Calculated properties

With r2SCAN with HSE06 band edges, we obtain for substitutional Nd on the Zn site (NdZn) in chalcopyrite ZnSiAs₂ [No. 122] (in the growth that favours it most) an energy of formation for net charge +1 with the electron chemical potential at the VBM of 2.08 eV, an energy of formation for net charge 0 with the electron chemical potential at the VBM of 3.57 eV, an energy of formation for net charge -1 with the electron chemical potential at the VBM of 5.15 eV, an energy of formation for net charge -2 with the electron chemical potential at the VBM of 6.99 eV and an energy of formation for net charge -3 with the electron chemical potential at the VBM of 9.18 eV.
With r2SCAN with HSE06 band edges, we obtain for substitutional Al on the Si site (AlSi) in Ag2 Hg1 S4 Si1 [No. 31] (in the growth that favours it most) (remark: further charges may be stable) an energy of formation for net charge +1 with the electron chemical potential at the VBM of 1.12 eV and an energy of formation for net charge -1 with the electron chemical potential at the VBM of 1.13 eV.
Calculations on the H interstitial (Hᵢ) in Ag2 Al1 In1 Te4 [No. 82] (in the growth that favours it most) with r2SCAN+rVV10 with HSE06 band edges yield an energy of formation for net charge +1 with the electron chemical potential at the VBM of 1.10 eV, an energy of formation for net charge -1 with the electron chemical potential at the VBM of 2.64 eV and an energy of formation for net charge -2 with the electron chemical potential at the VBM of 5.06 eV.
Calculations on F on Te's site in Ag2HgSnTe2S2 [C2] (in the growth that favours it most) with r2SCAN+rVV10 with HSE06 band edges yield an energy of formation for net charge +1 with the electron chemical potential at the VBM of 0.54 eV, an energy of formation for net charge 0 with the electron chemical potential at the VBM of 1.19 eV and an energy of formation for net charge -1 with the electron chemical potential at the VBM of 2.27 eV.